Calculated properties

According to DFT-HSE06, ZnWN2 in P63mc has a calculated bandgap of 0.32 eV. According to DFT-HSE06, Y2CoPt in P4/mmm (on the lattice of Y2CoNi) has a bulk modulus K of 98 GPa. According to HISS, wurtzite boron phosphide (-3.6% uniaxial strain along [0001]) has a calculated bandgap of 1.96 eV. Experiment gives unstrained BP (zincblende, F-43m) a band gap of 2.1 eV (300 K). At the DFT-r2SCAN level, La3Ag2In in P4/mmm shows a V_zz at the Ag nucleus of 0.90 ×10²¹ V/m², a η of the EFG at Ag of 0.00, a V_zz at the In nucleus of -8.25 ×10²¹ V/m², a η of the EFG at In of 0.00, a magnitude of e²qQ/h at the In site of 154 MHz and a frequency of the uppermost In NQR line of 25.7 MHz. At the DFT-r2SCAN level, Cr47FeC48 in P-62m shows a calculated bandgap of 0.00 eV. At the r2SCAN+U level, Ba3Fe2GaO9 in P-3m1 (remark: metallic, and in good metals electrons carry most of the heat) shows a ratio of bulk modulus to shear modulus of 1.68, a longitudinal acoustic velocity of 6.24 km s⁻¹, a transverse sound velocity of 3.60 km s⁻¹, an average sound speed v_avg of 3.99 km s⁻¹, a Debye temperature T_D of 513 K and a minimal lattice thermal conductivity (k_min) of 1.4 W/m·K. At the DFT (LDA) level, V3B2 in P4/mbm shows a calculated bandgap of 0.00 eV. Experimentally, it has a band gap of 0 eV (metallic, no gap). At the DFT-PBEsol level, TiPtAuLi in I-4m2 (remark: without LO-TO splitting) shows a highest optical phonon frequency at Γ of 405 cm-1.